S₃SeSn₆Te₂ (space group Cm, monoclinic)
functional: HSE06
unit cell volume: 689.3 Å³
number of atoms in the cell: 24

AlN₄Sc₂Y (space group Cmme, orthorhombic)
functional: r2SCAN
unit-cell volume (32 atoms): 373.6 Å³